Calculated properties

| formula | space group | method | shift of ³¹P [ppm] | largest span of ³¹P's shielding [ppm] |
|---|---|---|---|---|
| Cu1 P1 S3 | No. 136 | GIPAW in r2SCAN-L, on the structure from r2SCAN | 61 | 361 |